Computed values

Formula; Symmetry; Theory; Remark; Result
platinum ditelluride; No. 164; DFT-PBE; -; "cell volume V 77.66 Å³; number of formula units Z 1; volume per atom 25.89 Å³"
InRu3V2; No. 123; rev-vdW-DF2; -; unit-cell volume (Z = 1) 87.59 Å³
SnInPt4Ba2; No. 164; DFT-r2SCAN; -; "cell volume 207.5 Å³; number of atoms in the cell 8"
CuCo2Ti2; No. 127; r2SCAN+rVV10; -; "unit cell volume (Z = 2) 128.3 Å³; volume per atom 12.83 Å³"
titanium oxybromide; No. 59; r2SCANh; -; "volume of the unit cell 116.5 Å³; number of formula units Z 2"
ZrAg2F7; No. 15; PBE0; -; "unit cell volume 589.6 Å³; number of atoms in the cell 40"
AlCu2Sc; No. 225; DFT-r2SCAN; -; "volume of the unit cell (16 atoms) 233.6 Å³; volume per atom 14.60 Å³"
Pd4Ni3Co; No. 12; DFT-r2SCAN; -; unit-cell volume (16 atoms) 209.0 Å³
Sn4CaTe5; No. 71; r2SCAN+rVV10; -; "volume of the conventional unit cell (Z = 2) 638.6 Å³; volume per atom 31.93 Å³"
Sc2TiRe3; R-3m; DFT-r2SCAN; -; "unit cell volume (hexagonal axes, Z = 3) 313.9 Å³; volume per atom 17.44 Å³"
SnNi2As; No. 187; DFT-r2SCAN; -; cell volume V (Z = 1) 61.92 Å³
AlLaTe3; No. 119; DFT-PBEsol; -; "conventional cell volume (10 atoms) 361.0 Å³; volume per atom 36.10 Å³"
PbW3Ta2; No. 65; BEEF-vdW; -; "unit cell volume (12 atoms) 215.3 Å³; volume per atom 17.94 Å³"
KZnB3H12; No. 146; DFT-r2SCAN; -; "volume of the unit cell (hexagonal axes, 51 atoms) 583.9 Å³; volume per atom 11.45 Å³"
Mn2Ba3O5; No. 71; CHGNet 0.3.0 (machine-learned potential); doubtful: it relaxed to a cell whose proportions differ from the given one's by over 8%; "unit cell volume 358.8 Å³; number of atoms in the cell 20"
FeCrNa6Si2C2O14; No. 6; DFT-PBEsol; not the ground state; "unit cell volume 300.3 Å³; number of formula units Z 1"